DFT results

We ran Boltzmann equation in r²SCAN on Y₂SiTe [R3̄m] (remark: without scattering by electrons; metallic, and in good metals electrons carry most of the heat; the lattice part leaves out scattering by electrons, so may be too high) and found that its r2SCAN Boltzmann-transport lattice thermal conductivity anisotropy (highest/lowest direction) at 300 K is 1.07, its 300 K lattice thermal conductivity (LTC) in the lowest-κ direction from r2SCAN Boltzmann transport calculations is 12.70 W m-1 K-1 and its lattice thermal conductivity (κ_xx + κ_yy + κ_zz)/3 at 300 K in r2SCAN is 12.98 W m-1 K-1.

When Ni₄Y₃B₄N₃ [I4/mmm] is calculated with r²SCAN, the cell volume per atom is 11.0 A^3/atom.

We ran r²SCAN on sodium molybdate [Fd3̄m] and found that its Fröhlich polaron constant α of conduction electrons is 8.34, its hole polaron coupling constant (Froehlich alpha) is 8.02 and its averaged LO-phonon energy E_LO is 54 meV.

When TaV2N3 [R32] is calculated with PET-OMat-S (machine-learned potential), the K_0 is 339 GPa.

When Al₇Au₃Yb [R3̄c] is calculated with r²SCAN, the mean atoms-in-molecules (AIM) basin volume for Yb is 16.0 Å^3, the mean atoms-in-molecules (AIM) basin volume for Au is 36.1 Å^3 and the mean atoms-in-molecules (AIM) basin volume for Al is 10.3 Å^3.

We ran r²SCAN on InPt₂Ba₅ [Immm] and found that its E_f is -0.61 eV per atom.

We ran r²SCAN on ZrTiSi2 [Pmn21] and found that its orbital-resolved DOS at E_F for Zr 4d (eV⁻¹ per Zr atom) is 0.33, its orbital-resolved DOS at E_F for Ti 3d (eV⁻¹ per Ti atom) is 0.47 and its orbital-resolved DOS at E_F for Si 3p (eV⁻¹ per Si atom) is 0.052.

When a neutral lattice vacancy in face-centered cubic metallic lead is calculated with r²SCAN+rVV10, the total magnetic moment difference (cell with one vacancy minus perfect cell) is 0.00 μ_B.

We ran r²SCAN on Ir₃Ge [I4/mcm] (remark: metallic, and in good metals electrons carry most of the heat) and found that its κ_el at 300 K from the Wiedemann–Franz relation is 8.4 W m-1 K-1, its bulk modulus divided by modulus of rigidity is 2.55, its longitudinal sound velocity is 4.94 km s⁻¹, its transverse sound velocity is 2.51 km s⁻¹, its average speed of sound is 2.81 km s⁻¹, its T_D is 345 K and its glass limit of κ_lat is 0.94 W m-1 K-1.

When AlCuTeS [Cc] is calculated with r²SCAN, the K_0 is 69 GPa.

When SnB₄S₇ [Pmn2₁] is calculated with r²SCAN+rVV10, the net magnetic moment μ is 0.00 μ_B/atom.

We ran r²SCAN on VCrS₃ [P2₁/m] (at T = 600 K) and found that its 50% quantile of the κ_L-weighted phonon frequency distribution for a 100 nm grain size is 86 cm-1 and its 90% quantile of the κ_L-weighted phonon frequency distribution for a 100 nm grain size is 194 cm-1.

We ran r²SCAN on Sc6RuBi2 [P-62m] and found that its DOS at E_F with SOC is 0.70 per eV per atom.

When NbYSrBaO₆ [P1̄] is calculated with r²SCAN, the ΔE_hull is 13 meV atom⁻¹, the E_coh is 6.52 eV per atom and the D_calc is 5.71 g/cm³.

When Br substituting for B in V3B2 [P4/mbm] (1 in 12) is calculated with LDA (remark: doubtful: it includes the strain energy of another functional's geometry), the substitutional energy is 4.62 eV.

When the (132) facet of In₅As₃S₃ [Pmm2] is calculated with r²SCAN+rVV10, the surface energy per unit area is 0.64 J m-2.